{"formula": "Ba2BeAs2", "sg": "Cmc21", "xc": "r2SCAN+SOC", "volume per atom [Å³ per atom]": 30.8}
{"formula": "Rb2AuAgSe2", "sg": "C2/m", "xc": "MS2", "calculated VBM–CBM gap [eV]": 1.71}
{"formula": "ZnSb2", "sg": "P21/c", "case": "temperature: 600, bands: hse06, carriers: holes, doping: 19", "xc": "strained cells' levels (r2SCAN, without spin-orbit coupling)", "hole deformation potential [eV]": 2.8}
{"formula": "Mg(AsF6)2", "sg": "P-1", "xc": "r2SCAN+rVV10", "1D u_rms(Mg) at 0 K [Å]": 0.053, "1D u_rms(As) at 0 K [Å]": 0.039, "1D u_rms(F) at 0 K [Å]": 0.064}
{"formula": "LaCoIrGe2", "sg": "I-4m2", "xc": "r²SCAN", "orbital-resolved DOS at EF for La 5d (eV⁻¹ per La atom)": 0.65, "orbital-resolved DOS at EF for La 4f (eV⁻¹ per La atom)": 0.081, "orbital-resolved DOS at EF for Co 3d (eV⁻¹ per Co atom)": 0.71, "orbital-resolved DOS at EF for Ir 5d (eV⁻¹ per Ir atom)": 0.47, "orbital-resolved DOS at EF for Ge 4s (eV⁻¹ per Ge atom)": 0.031, "orbital-resolved DOS at EF for Ge 4p (eV⁻¹ per Ge atom)": 0.26}
{"formula": "RbHTe", "sg": "Amm2", "xc": "r2SCAN+rVV10", "electron effective mass m* [m0]": 0.25}
{"formula": "film of body-centered tetragonal In(110) on cubic SrN2O6(100)", "xc": "r2SCAN+rVV10 with HSE06 band edges", "remark": "this method failed a lab check: a barrier's change between two metals on one substrate", "n-type SBH [eV]": 0.665, "p-type SBH [eV]": 5.12}
{"formula": "WMo", "sg": "Fd-3m", "case": "dilute Si solute", "xc": "r²SCAN", "remark": "it replaces W; with a chemical potential of 0.0 eV for the replaced atom", "dissolution energy from the elemental solute [eV]": -0.07}